crystal & space group & method & Slack-model lattice thermal conductivity κL at 300 K [W/(m·K)] \\
\hline
NaMn2AlO6 & C2/m & Slack's formula on r2SCAN+rVV10's elastic constants & 3.4 \\
MgN2Ti & #166 & Slack's formula on r2SCAN's elastic constants & 135.6 \\
CsMoN4Nb & #173 & Slack's formula on r2SCAN's elastic constants & 4.4 \\
BaO8PbW2 & #82 & Slack's formula on r2SCAN's elastic constants & 0.7 \\